Crystal & Symmetry & Method & Result \\
\hline
C8H10BaN4O8 & P-1 & r2SCAN+rVV10 & EFG tensor eigenvalue V$_{zz}$ for Ba -9.65 ×10²¹ V/m²; Ba-site field-gradient asymmetry parameter 0.30; absolute value of eQV_zz/h at the barium nucleus 55.1 MHz; highest ν$_{NQR}$(Ba) 27.9 MHz \\
YScMo2 & P4mm & DFT (r2SCAN) & EFG tensor eigenvalue V$_{zz}$ for Y -5.04 ×10²¹ V/m²; Y-site field-gradient asymmetry parameter 0.00; EFG tensor eigenvalue V$_{zz}$ for Sc 0.48 ×10²¹ V/m²; Sc-site field-gradient asymmetry parameter 0.00; absolute value of eQV_zz/h at the scandium nucleus 2.53 MHz; highest ν$_{NQR}$(Sc) 0.542 MHz \\
MgHfIr2 & P4/mmm & DFT (r2SCAN) & EFG tensor eigenvalue V$_{zz}$ for Mg -0.07 ×10²¹ V/m²; Mg-site field-gradient asymmetry parameter 0.00; absolute value of eQV_zz/h at the magnesium nucleus 0.331 MHz; highest ν$_{NQR}$(Mg) 0.099 MHz; EFG tensor eigenvalue V$_{zz}$ for Hf 4.28 ×10²¹ V/m²; Hf-site field-gradient asymmetry parameter 0.00 \\
Nb$_{12}$InAl$_3$ & No. 47 & DFT (r2SCAN) & EFG tensor eigenvalue V$_{zz}$ for In -1.32 ×10²¹ V/m²; In-site field-gradient asymmetry parameter 0.84; absolute value of eQV_zz/h at the indium nucleus 24.7 MHz; highest ν$_{NQR}$(In) 3.88 MHz \\
PbPt$_2$O$_4$ & No. 2 & DFT (r2SCAN) & EFG tensor eigenvalue V$_{zz}$ for Pb 13.1 ×10²¹ V/m²; Pb-site field-gradient asymmetry parameter 0.83 \\
YMg7Cu5 & Imm2 & DFT (r2SCAN) & EFG tensor eigenvalue V$_{zz}$ for Y 1.14 ×10²¹ V/m²; Y-site field-gradient asymmetry parameter 0.70 \\
TaFe$_4$Cu & No. 216 & DFT (r2SCAN) & EFG tensor eigenvalue V$_{zz}$ for Ta 0.00 ×10²¹ V/m²; EFG tensor eigenvalue V$_{zz}$ for Fe -6.91 ×10²¹ V/m²; Fe-site field-gradient asymmetry parameter 0.00; EFG tensor eigenvalue V$_{zz}$ for Cu 0.00 ×10²¹ V/m² \\
Ti3IrAl2C & Fd-3m & DFT (r2SCAN) & EFG tensor eigenvalue V$_{zz}$ for Ti -4.48 ×10²¹ V/m²; Ti-site field-gradient asymmetry parameter 0.59; absolute value of eQV_zz/h at the titanium nucleus 26.8 MHz; highest ν$_{NQR}$(Ti) 5.53 MHz; EFG tensor eigenvalue V$_{zz}$ for Al 0.60 ×10²¹ V/m²; Al-site field-gradient asymmetry parameter 0.00 \\
SrMnIrP$_2$ & No. 119 & DFT (r2SCAN) & EFG tensor eigenvalue V$_{zz}$ for P -3.48 ×10²¹ V/m²; P-site field-gradient asymmetry parameter 0.94 \\
Ni$_4$Cu$_9$Al$_{11}$ & No. 65 & DFT (r2SCAN) & EFG tensor eigenvalue V$_{zz}$ for Ni 0.51 ×10²¹ V/m²; Ni-site field-gradient asymmetry parameter 0.37; absolute value of eQV_zz/h at the nickel nucleus 1.99 MHz; highest ν$_{NQR}$(Ni) 1.02 MHz \\
RbTl(CO3)2 & C2/c & DFT (r2SCAN) & EFG tensor eigenvalue V$_{zz}$ for C 2.80 ×10²¹ V/m²; C-site field-gradient asymmetry parameter 0.13 \\
La3Hf2O4N3 & Imm2 & DFT (r2SCAN) & EFG tensor eigenvalue V$_{zz}$ for Hf 21.4 ×10²¹ V/m²; Hf-site field-gradient asymmetry parameter 0.81; absolute value of eQV_zz/h at the hafnium nucleus 1747 MHz; highest ν$_{NQR}$(Hf) 348 MHz \\
Ni$_2$InS$_3$ & No. 164 & DFT (r2SCAN) & EFG tensor eigenvalue V$_{zz}$ for In -11.0 ×10²¹ V/m²; In-site field-gradient asymmetry parameter 0.05; absolute value of eQV_zz/h at the indium nucleus 205 MHz; highest ν$_{NQR}$(In) 34.1 MHz; EFG tensor eigenvalue V$_{zz}$ for S -4.24 ×10²¹ V/m²; S-site field-gradient asymmetry parameter 0.93 \\
LaRh$_2$Al$_2$ & No. 139 & DFT (r2SCAN) & EFG tensor eigenvalue V$_{zz}$ for La 5.67 ×10²¹ V/m²; La-site field-gradient asymmetry parameter 0.00; absolute value of eQV_zz/h at the lanthanum nucleus 28.2 MHz; highest ν$_{NQR}$(La) 6.05 MHz; EFG tensor eigenvalue V$_{zz}$ for Rh -6.50 ×10²¹ V/m²; Rh-site field-gradient asymmetry parameter 0.00 \\
KNaTeO3·3H2O & P31c & DFT (r2SCAN) & EFG tensor eigenvalue V$_{zz}$ for K -1.39 ×10²¹ V/m²; K-site field-gradient asymmetry parameter 0.00; absolute value of eQV_zz/h at the potassium nucleus 2.03 MHz; highest ν$_{NQR}$(K) 1.01 MHz; EFG tensor eigenvalue V$_{zz}$ for Na 0.25 ×10²¹ V/m²; Na-site field-gradient asymmetry parameter 0.00 \\
Sr$_4$MgIn & No. 15 & DFT (r2SCAN) & EFG tensor eigenvalue V$_{zz}$ for In 9.94 ×10²¹ V/m²; In-site field-gradient asymmetry parameter 0.55; absolute value of eQV_zz/h at the indium nucleus 185 MHz; highest ν$_{NQR}$(In) 30.1 MHz \\
Pr$_3$InO & No. 221 & DFT (r2SCAN) & EFG tensor eigenvalue V$_{zz}$ for In 0.00 ×10²¹ V/m²; EFG tensor eigenvalue V$_{zz}$ for O 0.00 ×10²¹ V/m² \\
trigonal Rb3NaCo2Br8 & P-3m1 & r2SCAN+U+rVV10 & EFG tensor eigenvalue V$_{zz}$ for Na -0.193 ×10²¹ V/m²; Na-site field-gradient asymmetry parameter 0.01; absolute value of eQV_zz/h at the sodium nucleus 0.485 MHz; highest ν$_{NQR}$(Na) 0.243 MHz; EFG tensor eigenvalue V$_{zz}$ for Co 0.80 ×10²¹ V/m²; Co-site field-gradient asymmetry parameter 0.02 \\
Sc$_{11}$Pd$_4$Zn$_9$ & No. 65 & DFT (r2SCAN) & EFG tensor eigenvalue V$_{zz}$ for Pd 8.23 ×10²¹ V/m²; Pd-site field-gradient asymmetry parameter 0.37; absolute value of eQV_zz/h at the palladium nucleus 131 MHz; highest ν$_{NQR}$(Pd) 38.4 MHz \\
MgPt2Zn & Cmmm & DFT (r2SCAN) & EFG tensor eigenvalue V$_{zz}$ for Mg -0.55 ×10²¹ V/m²; Mg-site field-gradient asymmetry parameter 0.49; absolute value of eQV_zz/h at the magnesium nucleus 2.65 MHz; highest ν$_{NQR}$(Mg) 0.763 MHz; EFG tensor eigenvalue V$_{zz}$ for Zn -2.40 ×10²¹ V/m²; Zn-site field-gradient asymmetry parameter 0.43 \\
Ce$_2$Fe$_{17}$C$_3$ & No. 166 & DFT (r2SCAN) & EFG tensor eigenvalue V$_{zz}$ for C 0.21 ×10²¹ V/m²; C-site field-gradient asymmetry parameter 0.27 \\
ScRhF$_6$ & No. 148 & DFT (r2SCAN) & EFG tensor eigenvalue V$_{zz}$ for F 15.0 ×10²¹ V/m²; F-site field-gradient asymmetry parameter 0.14 \\
Sr$_2$CaGa$_2$Ge$_2$ & No. 71 & DFT (r2SCAN) & EFG tensor eigenvalue V$_{zz}$ for Sr -1.14 ×10²¹ V/m²; Sr-site field-gradient asymmetry parameter 0.75; absolute value of eQV_zz/h at the strontium nucleus 8.43 MHz; highest ν$_{NQR}$(Sr) 1.34 MHz; EFG tensor eigenvalue V$_{zz}$ for Ca -1.28 ×10²¹ V/m²; Ca-site field-gradient asymmetry parameter 0.35 \\
Ac$_2$FeInO$_6$ & No. 12 & r2SCAN+U & EFG tensor eigenvalue V$_{zz}$ for Ac -23.5 ×10²¹ V/m²; Ac-site field-gradient asymmetry parameter 0.83 \\